First-principles data

compound; space group; theory; result
PbSi4; Imm2; r2SCAN meta-GGA; cell volume V (20 atoms) 467.0 Å³
tetragonal Cd2BeSSe2; I-4m2; GGA-PBE; "volume of the conventional unit cell 287.3 Å³; number of atoms in the cell 12; volume per atom 23.94 Å³"
CoSb3; Im-3; revPBE+D3; "volume of the conventional unit cell (32 atoms) 717.1 Å³; volume per atom 22.41 Å³"
double perovskite Sr2LaBiO6; -; GGA-PBE; "volume of the unit cell (20 atoms) 325.6 Å³; volume per atom 16.28 Å³"